First-principles data

| Crystal | Space group | Functional | Vibrational entropy (50 K) [J/(mol K)] | Vibrational entropy (100 K) [J/(mol K)] | Vibrational entropy (200 K) [J/(mol K)] | Vibrational entropy (298 K) [J/(mol K)] | Vibrational entropy (600 K) [J/(mol K)] | Vibrational entropy (1000 K) [J/(mol K)] |
|---|---|---|---|---|---|---|---|---|
| rhombohedral Sc₃InS₆ | R3 | r2SCAN meta-GGA | 22 | 81 | 198 | 284 | 449 | 575 |